C20H13Br2N in P-1
functional: HSE06+D3
calculated direct band gap: 3.874 eV

Al2Ca3Ge4(110) in C2/m, film 3.8 angstroms in thickness
functional: BLYP
calculated direct band gap: 0.246 eV

cassiterite (O2Sn)
functional: GW (G₀W₀@r²SCAN)
calculated direct band gap: 2.941 eV
observed: band gap = 3.6 eV (tetragonal)

hexagonal K3Sb
functional: LDA
calculated direct band gap: 0.315 eV
observed: band gap = 1.1 eV (hexagonal, n-type photocathode)